DFT-r2SCAN gives the magnesium tin telluride Mg2Sn5Te8 (space group P-3m1) a cell volume V (Z = 1) of 501.9 Å³ and a volume per atom of 33.46 Å³. DFT-PBEsol gives the yttrium scandium indium nitride YSc3In2N6 (space group Pmmm) a unit-cell volume (Z = 1) of 146.8 Å³ and a volume per atom of 12.23 Å³. r²SCAN+D4 gives P4O7Se (space group P-1) a unit-cell volume of 380.2 Å³ and a number of atoms in the cell of 24. DFT-PBE gives CaLaCu4Ge4 (space group C2/m) a unit-cell volume (20 atoms) of 362.7 Å³. DFT-PBEsol gives Ni5As2 (space group Ibam) a unit cell volume (Z = 4) of 322.7 Å³ and a volume per atom of 11.53 Å³. DFT-r2SCAN predicts that CuAl2-type AgIn2 has a volume of the conventional unit cell of 269.9 Å³ and a number of atoms in the cell of 12. r²SCAN+U gives the silver manganese oxide AgMn4O8 (space group I4/m) a volume of the conventional unit cell of 276.6 Å³ and a number of atoms in the cell of 26. PET-OMat-S (machine-learned potential) gives Pb6Se5Te (space group C2/m) a unit-cell volume of 741.4 Å³ and a number of atoms in the cell of 24. PET-MAD-S 1.6+D3(BJ) (machine-learned potential) predicts that alpha-cristobalite SiO2 has a unit cell volume (Z = 4) of 164.2 Å³. DFT-PBE gives ZrGeO4 (space group I41/a) a conventional cell volume (Z = 4) of 258.1 Å³ and a volume per atom of 10.76 Å³. DFT-PBE gives tetragonal SrC2 (space group I4/mmm) a cell volume (6 atoms) of 115.4 Å³. DFT-PBEsol predicts that intermetallic Nb4Cr2RuPd (space group Pm) has a conventional cell volume (8 atoms) of 122.4 Å³. DFT-PBEsol predicts that intermetallic LuAl3 (space group P63/mmc) has a unit cell volume of 145.1 Å³ and a number of formula units Z of 2. DFT-r2SCAN gives RbNbO3 (space group I4/m) a unit cell volume of 1176 Å³ and a number of formula units Z of 8. PET-MAD-S 1.6 (machine-learned potential) predicts that GeSi4C4Sn (space group Cm) has a unit cell volume of 259.2 Å³, a number of atoms in the cell of 20 and a volume per atom of 12.96 Å³. DFT-PBE predicts that the gadolinium palladium silicide GdPd2Si2 (space group I4/mmm) has a unit cell volume of 174.3 Å³ and a number of formula units Z of 2. MS2 predicts that the zinc bromide ZnBr2 (space group I41/acd) has a unit cell volume (96 atoms) of 3092 Å³ and a volume per atom of 32.21 Å³. DFT-r2SCAN gives BaCuIn (space group Pnma) a unit cell volume of 322.4 Å³ and a number of atoms in the cell of 12. DFT-PBEsol gives the yttrium scandium aluminum nitride YSc3AlN5 (space group Cm) a conventional cell volume of 226.7 Å³ and a number of formula units Z of 2. Stillinger-Weber (force field) predicts that Cd2Hg2S3Se (space group Pm) has a unit cell volume of 205.5 Å³ and a number of formula units Z of 1. PET-OMat-S (machine-learned potential) predicts that InAl3P2Bi2 (space group Amm2) has a volume of the conventional unit cell of 446.3 Å³ and a number of atoms in the cell of 16. DFT-HSE06 gives intermetallic HfAgZnIn (space group P4mm) a unit-cell volume of 75.42 Å³ and a number of formula units Z of 1. LAK gives the tantalum aluminum boride TaAlB4 (space group Pmmm) a conventional cell volume of 53.15 Å³, a number of formula units Z of 1 and a volume per atom of 8.858 Å³. DFT-PBEsol gives the lanthanum nickel oxide La3Ni2O7 (space group I4/mmm) (remark: doubtful) a volume of the unit cell of 287.8 Å³, a number of formula units Z of 2 and a volume per atom of 11.99 Å³.